DFT (r2SCAN) predicts that the (110) surface of AgInO(SO4) [C2/c] (ending in O over AgOS) has a tensile surface stress averaged over directions of 0.7 N/m.
DFT (r2SCAN) gives the (001) surface plane of tetragonal CuIn2AsS2 [I-4m2] (terminated by half a plane of Cu, with S beneath) a tensile surface stress averaged over directions of -0.2 N/m.
DFT (r2SCAN) predicts that the (201) surface plane of tetragonal Y2Pt2In [P4/mbm] (Pt-terminated, with Y beneath) has a tensile surface stress averaged over directions of 1.0 N/m.
DFT (r2SCAN) predicts that the (100) surface of Y3RhSi2 [Pnma] (ending in Si over Y) has a tensile surface stress averaged over directions of 0.8 N/m.
DFT (r2SCAN) gives the (100) surface plane of orthorhombic Sc3Cu4Si4 [Immm] (Sc3Cu4Si4-terminated, with Sc3Cu4Si4 beneath) a tensile surface stress averaged over directions of 1.4 N/m.
DFT (r2SCAN) predicts that the (101) surface plane of tetragonal Mg3HfRh4 [P4/mmm] (terminated by half a plane of Mg, with 2 Rh beneath) has a tensile surface stress averaged over directions of 1.4 N/m.
DFT (r2SCAN) predicts that the (010) surface plane of orthorhombic TlCuHfSe3 [Cmcm] (terminated by half a plane of Tl, with 2 Se beneath) has a tensile surface stress averaged over directions of 0.2 N/m.
DFT (r2SCAN) predicts that the (010) surface plane of enargite-type Cu3SbS4 (CuSbS-terminated, with S beneath) has a tensile surface stress averaged over directions of 1.3 N/m.
DFT (r2SCAN) gives the (001) surface plane of tetragonal Ba5Au2In [I4/mcm] (terminated by half a plane of In, with 2 Ba beneath) a tensile surface stress averaged over directions of 0.1 N/m.
DFT (r2SCAN) gives the (10-10) surface plane of trigonal CaAgAu2Ga2 [P-3m1] (terminated by half a plane of CaAg, with AuGa beneath) a tensile surface stress averaged over directions of 0.9 N/m.